Simulation summary

We ran r2SCAN+rVV10 with HSE06 band edges on an Al-site vacancy (V_Al) in AlAs₂K₃ in P-1 (2i site at (0.43, 0.28, 0.08), under the growth conditions most favorable for the defect) (remark: further charges may be stable) and found that its ΔEf(q = +1) with the Fermi energy at the VBM is 0.62 eV, its ΔEf(q = 0) with the Fermi energy at the VBM is 1.35 eV, its ΔEf(q = -1) with the Fermi energy at the VBM is 1.74 eV, its ΔEf(q = -2) with the Fermi energy at the VBM is 2.82 eV and its ΔEf(q = -3) with the Fermi energy at the VBM is 4.07 eV. We ran r2SCAN on GeNi₆Pt₂ in C2/m and found that its absolute local spin moment on Pt including SOC is 0.24 μ_B and its net spin magnetic moment including spin–orbit interaction is 3.75 μB per formula unit. When an Y-site vacancy (V_Y) in Y₂Te₃ (yttrium sesquitelluride) in R-3m (growth conditions most conducive to defect formation) is calculated with r2SCAN+rVV10 with HSE06 band edges (remark: further charges may be stable), the ΔEf(q = +3) with the Fermi energy at the VBM is 2.44 eV, the ΔEf(q = +2) with the Fermi energy at the VBM is 1.89 eV, the ΔEf(q = +1) with the Fermi energy at the VBM is 1.65 eV, the ΔEf(q = 0) with the Fermi energy at the VBM is 2.67 eV, the ΔEf(q = -1) with the Fermi energy at the VBM is 2.93 eV and the ΔEf(q = -2) with the Fermi energy at the VBM is 3.51 eV. We ran r2SCAN on an As-site vacancy next to Ga on the As site (V_As–Ga_As) in zinc-blende gallium(III) arsenide in F-43m (remark: Ga_As–v_As(-3) can rearrange into a lower defect; Ga_As–v_As can rearrange into a lower defect; v_As can rearrange into a lower defect) and found that its pairing energy ((Ga_As-V_As)′′′ formed from Ga_As′′ + V_As′, > 0 is attractive) is 0.03 eV. We ran r2SCAN on Hf₂IrMo in Fm-3m and found that its interband contribution to ε2 at 3 eV is 23 and its interband contribution to ε2 at 5 eV is 10. We ran r2SCAN+rVV10 with HSE06 band edges on a H interstitial defect (Hᵢ) in BeCd₃Te₄ in P-43m and found that its ε(+1/-1) − Ev is 0.87 eV and its Ec − ε(+1/-1) is 1.23 eV. We ran PBEsol on chalcopyrite MgSiAs2 in I-42d and found that its lowest zone-centre optic mode frequency (negative when imaginary) is 71.01 cm-1, its mean phonon thermal conductivity κph at a temperature of 300 K is 11.76 W m⁻¹ K⁻¹, its κph(300 K) perpendicular to the c axis is 12.07 W m⁻¹ K⁻¹, its c-axis phonon thermal conductivity κph at T = 300 K is 11.15 W m⁻¹ K⁻¹ and its orientation-averaged phonon thermal conductivity at 300 K for isotopically pure material is 11.88 W m⁻¹ K⁻¹. When AgSc₃Zr₂ in P4/mmm is calculated with r2SCAN, the electric field gradient (EFG) Vzz at zirconium nuclei is 0.78 ×10²¹ V/m², the asymmetry parameter of the electric field gradient at Zr is 0.00, the absolute value of the nuclear quadrupole coupling constant of zirconium is 3.33 MHz, the Zr NQR frequency ν_NQR (highest line) is 1.00 MHz, the electric field gradient (EFG) Vzz at silver nuclei is -4.72 ×10²¹ V/m² and the asymmetry parameter of the electric field gradient at Ag is 0.00. We ran LDA on LaLi₂LuTe₄ in P2/m (remark: doubtful) and found that its electron effective mass is 0.42 m_e. When Ga₅Hf₃ in Cmcm is calculated with r2SCAN, the L* value is 76, the colour parameter a* is 1, the b* coordinate in CIELAB colour space is -1 and the CIELAB chroma C* is 1. When the (100) surface of C15 NbCo2 in Fd-3m (ending in Nb over 2 Co and, on the other side, ending in 2 Co over Nb) is calculated with r2SCAN, the avg. surface energy γs is 2.77 J m-2 and the tensile surface stress averaged over both faces and all in-plane directions is 2.0 N/m. We ran r2SCAN+rVV10 with HSE06 band edges on a bixbyite Lu₂O₃(100)/orthorhombic GeAsSe(001) junction and found that its valence band offset of Lu₂O₃ with respect to GeAsSe is -2.66 eV and its conduction band offset of Lu₂O₃ with respect to GeAsSe is 0.78 eV. When La₃Pt₈Sn in R3m is calculated with r2SCAN, the electric field gradient (EFG) Vzz at tin nuclei is -2.28 ×10²¹ V/m² and the asymmetry parameter of the electric field gradient at Sn is 0.00. We ran r2SCAN+rVV10 on C10H6Cl6N2Zn in P-4b2 and found that its E(VB) − E(VB−1) is 0.00 eV. We ran r2SCAN with hybrid band edges on a-In₀.₅Y₀.₅O₀.₉₁N₀.₃₉ deposited on 4H-SiC (remark: a learned potential made the glass; this method failed a lab check: barrier for electrons) and found that its conduction-edge offset (barrier for electrons) is -1.69 eV. We ran r2SCAN on the (100) facet of ordered CdS₀.₈Te₀.₂ in I-4m2 (slab thickness = 6.3 Å) and found that its surface energy is 0.43 J m-2. When CrEuH₅ in Pnma is calculated with r2SCAN, the nearest-neighbour Cr–H distance is 1.68 angstrom and the nearest-neighbour Eu–H distance is 2.41 angstrom. We ran r2SCAN+rVV10 on GeMgRu in P4/nmm and found that its net spin moment is 0.00 μ_B/atom. We ran r2SCAN with spin–orbit coupling on conduction electrons in Cu₂Se₄SiSr in I222 (remark: The undoped crystal's own electrons and holes change the coefficient by 10 μV/K or more up to 10¹⁸ per cm³ at 900 K, and the second set's often at heavier doping and lower temperature too. Those values hang on the gap, and on giving electrons and holes the same relaxation time. r2SCAN usually makes a gap too narrow. HSE06 gives these bands a gap of 1.31 eV) and found that its thermoelectric power at 600 K and a carrier density of 1e+18 cm⁻³ is -463 uV/K, its thermoelectric power at 600 K and a carrier density of 1e+19 cm⁻³ is -271 uV/K and its thermoelectric power at 600 K and a carrier density of 1e+20 cm⁻³ is -106 uV/K. When Li3PbF7 in Cm is calculated with r2SCAN, the energy above the ground-state hull is 71 meV per atom, the cohesive energy (E_coh) is 3.91 eV/atom, the mass per unit volume is 4.78 g/cm^3 and the formation enthalpy with spin-orbit coupling is -2.635 eV/atom. When TiNbRu3Al3 in Pmm2 is calculated with vdW-DF2 (remark: doubtful: it includes the strain energy of another functional's geometry), the E_f is -0.37 eV/atom. We ran r2SCAN+rVV10 with HSE06 band edges on P4/nmm NdSF(001) on R-3m Sr3V2O8(0001) (remark: 4f levels left out) and found that its valence band offset of NdSF with respect to Sr₃V₂O₈ is 0.82 eV and its conduction band offset of NdSF with respect to Sr₃V₂O₈ is -2.36 eV. We ran r2SCAN on Ba₂Sr₇ in P-31m and found that its theoretical band gap Eg is 0.00 eV. When the (301) surface of LaMn2B6 in Immm is calculated with r2SCAN, the surface energy is 2.22 J m-2.